Simulation summary

[r2SCAN+DMFT at 600 K with a fixed double counting] CoRhIn2 (Fm-3m), double counting: fixed, bands: r2scan, kelvin: 600: minimum of the magnetic-ion character at the VBM and at the CBM (DMFT, 0 if gapless or if the gap is set by a wide band) = 0.00 %